{"compound": "MnCs₄As₂S₈", "space_group": "P1̄", "system": "(1̄11)-oriented surface, outermost layer S, subsurface 2 Cs", "method": "r²SCAN+rVV10", "empty surface state depth below EC [eV]": 0.14, "direction-averaged surface stress (tensile positive) [N/m]": 0.2}
{"compound": "Li3SrMnN3", "space_group": "R-3", "system": "(0001) surface, ending in 3 Li over 3 N", "method": "DFT (r2SCAN)", "empty surface state depth below EC [eV]": 0.27, "direction-averaged surface stress (tensile positive) [N/m]": 1.5}
{"compound": "paramelaconite (Cu₄O₃)", "system": "(100)-oriented surface, outermost layer half a layer of Cu, subsurface Cu₂O₃", "method": "DFT (r2SCAN)", "empty surface state depth below EC [eV]": 0.43, "direction-averaged surface stress (tensile positive) [N/m]": 1.6}
{"compound": "PbC₂O₄·2H₂O", "space_group": "Pnma", "system": "(010)-oriented surface, outermost layer 2 O, subsurface CH₂", "method": "r²SCAN+rVV10", "empty surface state depth below EC [eV]": 0.13, "direction-averaged surface stress (tensile positive) [N/m]": -0.1}
{"compound": "Ba3V2O3S4", "space_group": "P63", "system": "(11-20) surface, ending in Ba over S", "method": "DFT (r2SCAN)", "empty surface state depth below EC [eV]": 0.12, "direction-averaged surface stress (tensile positive) [N/m]": 0.6}
{"compound": "In₂Ba₃O₅F₂", "space_group": "I4/mmm", "system": "(105)-oriented surface, outermost layer half a layer of BaIn₂O₂, subsurface Ba", "method": "DFT (r2SCAN)", "empty surface state depth below EC [eV]": 1.42, "direction-averaged surface stress (tensile positive) [N/m]": 0.9}
{"compound": "Ba3Ga2N4", "space_group": "Pnna", "system": "(111) surface, ending in Ga over Ba", "method": "DFT (r2SCAN)", "empty surface state depth below EC [eV]": 1.11, "direction-averaged surface stress (tensile positive) [N/m]": 0.8}
{"compound": "Ga₃Sr₃N₅", "space_group": "P1̄", "system": "(101̄)-oriented surface, outermost layer Sr, subsurface Ga", "method": "DFT (r2SCAN)", "empty surface state depth below EC [eV]": 0.56, "direction-averaged surface stress (tensile positive) [N/m]": 1.8}
{"compound": "ordered Ga₀.₅Al₀.₅Sb", "space_group": "I4̄2d", "system": "(101)-oriented surface, outermost layer half a layer of Sb, subsurface Ga, Sb and Al", "method": "r²SCAN+rVV10", "empty surface state depth below EC [eV]": 0.48, "direction-averaged surface stress (tensile positive) [N/m]": 1.6}
{"compound": "bismuth nickel manganese oxide", "space_group": "P2₁/c", "system": "(001)-oriented surface, outermost layer BiO, subsurface O", "method": "r²SCAN+U", "empty surface state depth below EC [eV]": 0.26, "direction-averaged surface stress (tensile positive) [N/m]": 2.0}